orthorhombic AgPtCuAl intermetallic (No. 47); OFR2; unit cell volume (4 atoms): 56.82 Å³; volume per atom: 14.20 Å³
cubic Ni2ZnGe (nickel zinc germanide) (No. 225); PET-OMat-S (machine-learned potential); unit cell volume: 196.2 Å³; number of atoms in the cell: 16; volume per atom: 12.26 Å³
CrWTiHf2N5 (Imm2); r2SCAN (remark: doubtful); unit cell volume: 208.2 Å³; number of formula units Z: 2
tetragonal AgBiTe2 (silver bismuth telluride) (No. 123); MS2; unit cell volume (Z = 1): 114.4 Å³
rhombohedral NaNO3 (No. 155); HSE06; unit cell volume (hexagonal axes): 195.9 Å³; number of formula units Z: 3
hexagonal Li3Ca2Ni intermetallic (No. 194); PBE; unit cell volume: 262.2 Å³; number of atoms in the cell: 12
monoclinic CsSrBr2Cl (No. 6); PET-MAD-S 1.6 (machine-learned potential); unit cell volume: 202.6 Å³; number of atoms in the cell: 5
tetragonal BaAu2GeSe4 (No. 114); r²SCAN+rVV10; unit cell volume (Z = 2): 433.1 Å³; volume per atom: 27.07 Å³
tetragonal Ni2Al3 intermetallic (No. 139); TM; unit cell volume: 123.6 Å³; number of atoms in the cell: 10
monoclinic ZnGe2O5 (No. 15); rigid-ion Morse (force field); unit cell volume (32 atoms): 360.3 Å³
cubic Mo7Co intermetallic (No. 229); PET-OMat-S (machine-learned potential); unit cell volume (Z = 2): 243.6 Å³
monoclinic YSc2In3Te6 (yttrium scandium indium telluride) (No. 12); r²SCAN+rVV10; unit cell volume: 749.0 Å³; number of atoms in the cell: 24; volume per atom: 31.21 Å³
Na3AlAs2 (Ibam); r2SCAN; unit cell volume (24 atoms): 576.2 Å³
orthorhombic Na2MnSiO4 (No. 31); PBE+U; unit cell volume: 216.3 Å³; number of atoms in the cell: 16
trigonal TlYTe2 (thallium yttrium telluride) (No. 164); r²SCAN+rVV10; unit cell volume: 138.9 Å³; number of formula units Z: 1
tetragonal NiZn; PET-OMAD-S (machine-learned potential); unit cell volume (2 atoms): 22.97 Å³
monoclinic Ni6GeSi5 (No. 6); PBE; unit cell volume: 144.0 Å³; number of formula units Z: 1
natisite-type Li2VSiO5; r2SCAN; unit cell volume: 178.7 Å³; number of atoms in the cell: 18
TiIr2Si2 (P-3m1); r2SCAN; unit cell volume: 75.95 Å³; number of formula units Z: 1; volume per atom: 15.19 Å³
CuPt-ordered GaAlAs2 (No. 160); SCAN; unit cell volume (hexagonal axes): 274.0 Å³; number of formula units Z: 3
NiGaSb (R-3m); SCAN+rVV10; unit cell volume (hexagonal axes): 314.4 Å³; number of formula units Z: 6; volume per atom: 17.47 Å³
Pr2Te4O11 (C2/c); LAK; unit cell volume (68 atoms): 1104 Å³; volume per atom: 16.23 Å³
TlF (P63/m); r²SCAN+rVV10; unit cell volume: 281.8 Å³; number of formula units Z: 6
tetragonal CaCuAsF (No. 129); PBEsol; unit cell volume: 127.7 Å³; number of formula units Z: 2